Calculated properties

La2AlWN5 in Imm2
functional: r²SCAN
magnetic moment per atom: 0.00 Bohr magnetons per atom

Ba6ZrSe2S6 in Fm-3m
functional: revTPSS
theoretical energy band gap: 2.30 eV

Cu2PSe3 in Imm2
functional: r²SCAN
theoretical energy band gap: 0.00 eV

Ti4In2BN in P-3m1
functional: r²SCAN
atomic volume: 15.2 Å3/atom

ordered Hg0.2Zn0.8S0.8Se0.2 in R3m, gallium atom occupying a mercury lattice site, 1 in 4
functional: HLE16
remark: doubtful: the moment doesn't fit the electron count, so bands are partly filled on this k-mesh
M_tot per cell: 0.780 Bohr magnetons
maximum local spin moment: 0.304 Bohr magnetons

MnRhSnO6 in P4_2nm
functional: r²SCAN+U
bulk modulus K: 230 GPa

CrF3 in R-3c, at 600 K
functional: r²SCAN+U
frequency at 50% cumulative lattice thermal conductivity for 100 nm grains: 111 cm^-1
frequency at 90% cumulative lattice thermal conductivity for 100 nm grains: 371 cm^-1

V3Ta2MoC6 in P4mm
functional: r²SCAN
average DOS within approximately ±0.4 eV of the Fermi level: 0.470 states/eV per atom

CoZnGa4 in Ibam
functional: r²SCAN
atomic volume: 16.6 Å3/atom

Ni9CuAl2 in P4/mmm
functional: r²SCAN
elastic constant C11: 269 GPa
elastic constant C12: 171 GPa
elastic constant C13: 168 GPa
elastic constant C33: 275 GPa
elastic constant C44: 140 GPa
elastic constant C66: 142 GPa

Li2AuIn in F-43m, mobile electrons
functional: HSE06 + spin-orbit coupling
(S²σ/τ)_max at room temperature: 0.0061 ×10¹⁰ W/(m K² s)
(S²σ/τ)_max at T = 600 K: 0.020 ×10¹⁰ W/(m K² s)
(S²σ/τ)_max at T = 900 K: 0.044 ×10¹⁰ W/(m K² s)

AgAu14Ge in Amm2
functional: r²SCAN
germanium 4p occupation number per atom: 2.9
centre of gravity of the occupied Ge 4p states with respect to the Fermi energy: -4.09 eV

La2YRh4Ga3 in P-4m2
functional: r²SCAN
plasma frequency ωp: 2.98 eV
√⟨v_F²⟩: 3.27 ×10⁵ m/s
figure of merit ρ0λ: 19.5 ×10⁻¹⁶ Ω m²
minimum plasma energy ħω_p: 2.81 eV
maximum Drude plasma frequency: 3.28 eV
product of resistivity and electron mean free path along the most favourable axis: 17.7 ×10⁻¹⁶ Ω m²

LaYMn2Si2 in P4mm
functional: r²SCAN
remark: metallic, and in good metals electrons carry most of the heat
bulk/shear modulus ratio: 1.40
longitudinal speed of sound: 5.23 km s⁻¹
shear wave velocity: 3.16 km s⁻¹
Debye velocity: 3.50 km s⁻¹
Debye temperature θD: 379 K
glass limit of κ_lat: 0.85 W m-1 K-1

Ca2SnO4 in Pbam, oxygen vacancy, site 4g at 0.23 0.05 0, in the growth that favours it most
functional: r²SCAN with HSE06 band edges
remark: further charges may be stable
formation energy with the Fermi level at midgap: 0.70 eV

Hf2Al in I4/mcm, neutral aluminum vacancy, Al-rich
functional: r²SCAN
formation energy before geometry optimization: 2.46 eV

CaLaRuCu in Amm2
functional: r²SCAN
lowest zone-center optical phonon frequency (negative if imaginary): 63.48 cm^-1

Mg5VRh6(010) slab in Cmmm, 6.5 Å film
functional: vdW-DF-C09
average DOS within approximately ±0.2 eV of the Fermi level: 0.586 states/eV per atom

Ba6AgIn5 in Cmmm
functional: r²SCAN
barium 5p occupation number per atom: 6.0
centre of gravity of the occupied Ba 5p states with respect to the Fermi energy: -14.11 eV
silver 4d occupation number per atom: 9.9
centre of gravity of the occupied Ag 4d states with respect to the Fermi energy: -4.61 eV
indium 5s occupation number per atom: 1.7
centre of gravity of the occupied In 5s states with respect to the Fermi energy: -5.01 eV

cubic RuSe2
functional: r²SCAN
electron DOS effective mass: 0.33 m₀
effective DOS Nc (T = 300 K): 4.7e+18 per cm³
ΔE to next CB: 1.44 eV
mh*: 1.9 m₀
mh* (DOS): 5.6 m₀
Nv at room temperature: 3.4e+20 per cm³

BaIrRhO6 in P312, -1% uniaxial strain along [0001]
functional: LDA
average DOS within approximately ±0.2 eV of the Fermi level: 0.657 states/eV per atom
strain energy per atom: 0.297 meV atom⁻¹
axial stress under uniaxial loading (tensile positive): -0.719 GPa

film of NbGa3(001) on trigonal Si3N4(10-10)
functional: r²SCAN+rVV10
minimum interfacial distance: 1.87 Å
interface dipole potential step ΔV: -0.51 eV

L12 Ni3Al, rhodium atom occupying an aluminum lattice site, 1 in 8
functional: PBEsol+DMFT
maximum PM-phase persistent d-shell moment: 0.236 Bohr magnetons
largest unscreened (instantaneous) d-shell local moment: 1.250 Bohr magnetons

Ti2NbMo3 in C2, Cr substituting for Mo (next to 6 Mo, 4 Nb and 4 Ti), 1 in 12
functional: BEEF-vdW
remark: doubtful: it includes the strain energy of another functional's geometry
energy of substitution: 0.46 eV